DFT results

Calculations on Br2La2Sn (R-3m, #166) (+2% (0001) biaxial strain) with PET-OMat-S+D3(BJ) (machine-learned potential) yield an E_strain of 4.327 meV per atom and a mean biaxial stress (tension positive) of 1.016 GPa.

Calculations on Ag3In4Sr2Zn (P-4m2, #115) with DFT (r2SCAN) yield a reflection dip wavelength λ_dip of 420 nm and a R_min at the reflectivity dip of 41 %.

Calculations on PdHg(101)/AgAlO2(11-20) with r2SCAN+rVV10 with HSE06 band edges (remark: this method failed a lab check: a barrier's change between two metals on one substrate) yield an Ec − EF at the interface of 1.33 eV and an EF − Ev at the interface of 1.55 eV.

With DFT (r2SCAN), we obtain for Al5Ti6W (Cmmm, #65) an absorptive part of the interband relative permittivity at 3 eV of 16 and an absorptive part of the interband relative permittivity at 5 eV of 8.2.

Calculations on In2B2NSb3 (P3m1) with DFT-PBEsol yield a lowest ω_opt(Γ) (< 0 if imaginary) of 26.92 cm⁻¹.

With r2SCAN+U, we obtain for Ba2Co2LaO8Ta (P2/m, #10) a pressure coefficient of the band gap dE_g/dP of -23.7 meV/GPa, a calculated change in band gap per unit volumetric strain of 3.34 eV, a calculated aV (lowest direct gap) of 3.06 eV, a normalized volume derivative of the magnetic moment, (V/M)(dM/dV) of 0.18 and a K of 141 GPa.

With DFT (r2SCAN), we obtain for HfPd2 (Cmcm, #63) an interband ε2 averaged over 800–2500 nm of 23.

With r2SCAN+U, we obtain for the (112) O4Ti2V surface (C2/m, #12) (on: anion) an E_ads(H) on an anion of 1.26 eV.

With hybrid DFT (HSE06), we obtain for Ac2K2S6U (C2/m, #12) a calculated direct gap Eg^dir of 2.81 eV.

Calculations on YB6 (Pm-3m) with DFT (r2SCAN) yield an optical dielectric constant (real part, 633 nm) of 0.83 and an imaginary part of the dielectric constant at a wavelength of 633 nm of 1.0.

Calculations on FeO4Sb (I-4m2, #119) with DFT (r2SCAN) yield a TN of 336 K, a T_ord (mean field) of 841 K, a Weiss temperature θW of -894 K, a magnon bandwidth of 92 meV and a largest spin-wave velocity of 38 km s⁻¹.

Calculations on C12H7CuF5N (P-1, #2) with r2SCAN+rVV10 yield an energy above hull (E_hull) of 388 meV per atom, an E_coh per atom of 5.05 eV/atom and a volumetric mass density of 1.99 g/cc.

With r2SCAN + spin-orbit coupling, we obtain for conduction-band electrons in GeN3Sr3 (R-3, #148) (remark: The undoped crystal's own electrons and holes change the coefficient by 10 μV/K or more up to 10¹⁹ per cm³ at 600 K and up to 10²⁰ at 900 K, and the second set's often at heavier doping and lower temperature too. Those values hang on the gap, and on giving electrons and holes the same relaxation time. r2SCAN usually makes a gap too narrow. HSE06 gives these bands a gap of 0.79 eV) an absolute Seebeck coefficient S(T = 600 K) at doping level N = 1e+18 cm⁻³ of -127 uV/K, an absolute Seebeck coefficient S(T = 600 K) at doping level N = 1e+19 cm⁻³ of -341 uV/K, an absolute Seebeck coefficient S(T = 600 K) at doping level N = 1e+20 cm⁻³ of -193 uV/K and an absolute Seebeck coefficient S(T = 600 K) at doping level N = 1e+21 cm⁻³ of -55 uV/K.

With DFT (r2SCAN), we obtain for Ca4PtZn3 (Pmm2, #25) a plasma frequency along the a axis of 3.9 eV, a plasma frequency along the b axis of 4.9 eV and a plasma energy along the c axis of 2.8 eV.

With DFT (r2SCAN), we obtain for Al2NP (P3m1) (+1.6% biaxial strain in the (11-20) plane) a lowest ω_opt(Γ) (< 0 if imaginary) of 161.6 cm⁻¹.

Calculations on BaCaO2 (Pnma, #62) (for T = 300 K) with DFT (r2SCAN) yield a lattice thermal conductivity along the a axis within a single 100 nm grain of 2.2 W m-1 K-1, a phonon thermal conductivity in the b direction inside one 100 nm grain of 3.8 W m-1 K-1 and a lattice contribution to the thermal conductivity along c within one grain of size 100 nm of 2.1 W m-1 K-1.

With DFT (r2SCAN), we obtain for C_Ge (next to 2 Ge and 2 Si) in GeSi (P-4m2, #115) (on 1 of 32 sublattice sites) a ΔE_sub of 1.71 eV.

Calculations on Sr7Ga16CrTe16Se16 (P2) with HSEsol yield a formation energy from the elements of -0.96 eV/atom.

With r2SCAN + spin-orbit coupling, we obtain for hole transport in BaGa4O7 (P63/m, #176) an absolute Seebeck coefficient S(T = 900 K) at doping level N = 1e+18 cm⁻³ of 878 uV/K, an absolute Seebeck coefficient S(T = 900 K) at doping level N = 1e+19 cm⁻³ of 679 uV/K, an absolute Seebeck coefficient S(T = 900 K) at doping level N = 1e+20 cm⁻³ of 481 uV/K and an absolute Seebeck coefficient S(T = 900 K) at doping level N = 1e+21 cm⁻³ of 284 uV/K.

Calculations on AuPdRhY (Pmmm, #47) with DFT (r2SCAN) yield a D(EF) of 0.52 per eV per atom.

With r2SCAN + spin-orbit coupling, we obtain for GeLa2N4Sr (Cmcm, #63) a valence-band spin splitting Δv of 0.00 meV, a k-linear spin-splitting coefficient of the valence band of 0.00 eV Å, a conduction-electron spin splitting of 0.00 meV and a spin-splitting parameter α of the conduction band of 0.00 eV Å.

With DFT (r2SCAN), we obtain for Ba6Na2O15Si4 (P21/c, #14) a CBM effective mass of 0.62 mₑ.

Calculations on wurtzite CdSe (-0.5% (10-10) biaxial strain) with BEEF-vdW yield a calculated direct gap Eg,dir of 0.543 eV. Measurements on unstrained CdSe (hexagonal, P63mc) find a band gap of 1.8 eV.

Calculations on filled skutterudite As12CeRu4 (for T = 300 K) with DFT (r2SCAN) (remark: metallic, and in good metals electrons carry most of the heat; the lattice part leaves out scattering by electrons, so may be too high) yield a κ_lat of 6.5 W m-1 K-1, an isotopically pure κph of 6.6 W m-1 K-1, a phonon thermal conductivity κph in grains of size 100 nm of 4.2 W m-1 K-1, a lattice thermal diffusivity αL of 3.1 mm²/s, a CV/V of 2.11 MJ/(m³ K) and a heat-capacity-weighted anharmonic phonon linewidth as a percentage of frequency of 0.53.